Calculated properties

Cu₂CrF₆ [No. 58] by r2SCAN+U → nearest neighbours (Cr–F) 1.91 Å, nearest neighbours (Cu–F) 1.98 Å
SrPd₂InSn [No. 129] by DFT (r2SCAN) → nearest neighbours (Pd–Sn) 2.64 Å, nearest neighbours (Pd–In) 2.74 Å, nearest neighbours (Sr–Pd) 3.49 Å
Ba₃ZnGa₂ [No. 65] by DFT (r2SCAN) → nearest neighbours (Ba–Ga) 3.51 Å, nearest neighbours (Ba–Zn) 3.53 Å
La6CoNi2 [P21/c] by DFT (r2SCAN) → nearest neighbours (La–Co) 2.60 Å, nearest neighbours (La–Ni) 2.82 Å
Tl2CuF8 [C2/m] by r2SCAN+U → nearest neighbours (Cu–F) 1.85 Å, nearest neighbours (Tl–F) 2.13 Å
Ba₂B₅O₉(OH) [No. 14] by DFT (r2SCAN) → nearest neighbours (H–O) 0.96 Å, nearest neighbours (B–O) 1.33 Å, nearest neighbours (Ba–O) 2.62 Å
YPt₂Cu [No. 123] by DFT (r2SCAN) → nearest neighbours (Pt–Cu) 2.85 Å, nearest neighbours (Y–Pt) 2.85 Å
Mg₈Pt₂Ga [No. 12] by DFT (r2SCAN) → nearest neighbours (Mg–Pt) 2.66 Å, nearest neighbours (Mg–Ga) 2.76 Å
Hf₆PtAl₂ [No. 189] by DFT (r2SCAN) → nearest neighbours (Hf–Pt) 2.69 Å, nearest neighbours (Hf–Al) 2.94 Å
FrK₂Ag₃As₂ [No. 166] by r2SCAN+rVV10 → nearest neighbours (Ag–As) 2.55 Å, nearest neighbours (K–As) 3.43 Å, nearest neighbours (Fr–K) 3.86 Å
PbSnVCl₆ [No. 163] by r2SCAN+U+rVV10 → nearest neighbours (V–Cl) 2.51 Å, nearest neighbours (Sn–Cl) 2.85 Å, nearest neighbours (Pb–Cl) 2.87 Å
LaRhAl₄ [No. 63] by DFT (r2SCAN) → nearest neighbours (Rh–Al) 2.38 Å, nearest neighbours (Al–Al) 2.63 Å, nearest neighbours (La–Al) 3.12 Å
TlCo₂PaO₆ [No. 63] by r2SCAN+U → nearest neighbours (Co–O) 1.77 Å, nearest neighbours (Pa–O) 2.14 Å, nearest neighbours (Tl–O) 2.83 Å
Y₈Ge₃AsTe₃ [No. 166] by r2SCAN+rVV10 → nearest neighbours (Y–Ge) 2.86 Å, nearest neighbours (Y–As) 2.92 Å, nearest neighbours (Y–Te) 3.11 Å
C₁₄H₁₈ClN₃O₄ [No. 2] by r2SCAN+rVV10 → nearest neighbours (H–O) 0.98 Å, nearest neighbours (H–N) 1.02 Å, nearest neighbours (C–H) 1.08 Å, nearest neighbours (C–O) 1.23 Å, nearest neighbours (C–N) 1.29 Å, nearest neighbours (C–C) 1.38 Å
CrRuP [No. 62] by DFT (r2SCAN) → nearest neighbours (Ru–P) 2.29 Å, nearest neighbours (Cr–P) 2.54 Å
YPdAu [No. 107] by DFT (r2SCAN) → nearest neighbours (Pd–Au) 2.97 Å, nearest neighbours (Y–Au) 2.97 Å
Ni₃Cu [No. 65] by DFT (r2SCAN) → nearest neighbours (Ni–Ni) 2.40 Å, nearest neighbours (Cu–Cu) 2.42 Å
Nb₃Rh₄Pd [No. 51] by DFT (r2SCAN) → nearest neighbours (Nb–Rh) 2.71 Å, nearest neighbours (Rh–Pd) 2.73 Å
Tm₃Ir₄Ge₁₃ [No. 223] by DFT (r2SCAN) → nearest neighbours (Ir–Ge) 2.48 Å, nearest neighbours (Ge–Ge) 2.57 Å, nearest neighbours (Tm–Ge) 3.10 Å
CaIrB [No. 187] by DFT (r2SCAN) → nearest neighbours (Ir–B) 2.07 Å, nearest neighbours (Ca–Ir) 3.07 Å
YAu2Zn2Ga [P-3m1] by DFT (r2SCAN) → nearest neighbours (Au–Zn) 2.59 Å, nearest neighbours (Zn–Ga) 2.92 Å, nearest neighbours (Y–Au) 3.08 Å
Rb₃AsS₄ [No. 217] by r2SCAN+rVV10 → nearest neighbours (As–S) 2.19 Å, nearest neighbours (Rb–S) 3.22 Å
Ba₂As₂S₅ [No. 29] by r2SCAN+rVV10 → nearest neighbours (As–S) 2.20 Å, nearest neighbours (Ba–S) 3.13 Å